## ilmenite-type TiSnO₃, Sn vacancy (V(Sn)), in the growth that favours it most
r²SCAN+rVV10 with HSE06 band edges results
defect formation energy ΔHD,q (q = 0, EF = EV): 2.86 eV
defect formation energy ΔHD,q (q = -1, EF = EV): 2.87 eV
defect formation energy ΔHD,q (q = -2, EF = EV): 2.93 eV

## 4H-silicon carbide, substitutional vanadium impurity at the C site, site 2a at 0 0 0.19, in the growth that favours it most
r²SCAN with HSE06 band edges results
defect formation energy ΔHD,q (q = +2, EF = EV): 4.56 eV
defect formation energy ΔHD,q (q = +1, EF = EV): 5.89 eV
defect formation energy ΔHD,q (q = 0, EF = EV): 7.81 eV
defect formation energy ΔHD,q (q = -1, EF = EV): 10.96 eV
defect formation energy ΔHD,q (q = -2, EF = EV): 14.24 eV

## rhombohedral dysprosium oxyfluoride, F vacancy (V(F)), in the growth that favours it most
r²SCAN with HSE06 band edges results
remark: further charges may be stable
defect formation energy ΔHD,q (q = +1, EF = EV): -4.58 eV
defect formation energy ΔHD,q (q = -1, EF = EV): 6.18 eV

## sodium copper zirconium sulfide Na₂Cu₂ZrS₄ [#12], substitutional vanadium impurity at the Zr site, in the growth that favours it most
r²SCAN with HSE06 band edges results
defect formation energy ΔHD,q (q = -1, EF = EV): 1.46 eV

## zinc-blende magnesium selenide [#216], substitutional Co impurity at the Mg site (Co(Mg)), in the growth that favours it most
r²SCAN+rVV10 with HSE06 band edges results
remark: further charges may be stable
defect formation energy ΔHD,q (q = +2, EF = EV): 0.17 eV
defect formation energy ΔHD,q (q = +1, EF = EV): -0.13 eV
defect formation energy ΔHD,q (q = 0, EF = EV): 0.34 eV
defect formation energy ΔHD,q (q = -1, EF = EV): 3.56 eV

## cadmium germanium phosphide chalcopyrite, substitutional In impurity at the Cd site (In(Cd)), in the growth that favours it most
r²SCAN with HSE06 band edges results
defect formation energy ΔHD,q (q = +1, EF = EV): -0.64 eV
defect formation energy ΔHD,q (q = 0, EF = EV): 1.02 eV

## bismuth oxyiodate [#29], substitutional Zr impurity at the Bi site (Zr(Bi)), in equilibrium with the phases into which the crystal would decompose
r²SCAN+rVV10 with HSE06 band edges results
defect formation energy ΔHD,q (q = +1, EF = EV): -0.20 eV
defect formation energy ΔHD,q (q = 0, EF = EV): 2.54 eV
defect formation energy ΔHD,q (q = -1, EF = EV): 4.44 eV

## Zn2OS [I-42d], N on S's site, in the growth that favours it most
r²SCAN with HSE06 band edges results
defect formation energy ΔHD,q (q = +3, EF = EV): 1.20 eV
defect formation energy ΔHD,q (q = +2, EF = EV): 1.15 eV
defect formation energy ΔHD,q (q = +1, EF = EV): 1.70 eV
defect formation energy ΔHD,q (q = 0, EF = EV): 2.32 eV
defect formation energy ΔHD,q (q = -1, EF = EV): 3.28 eV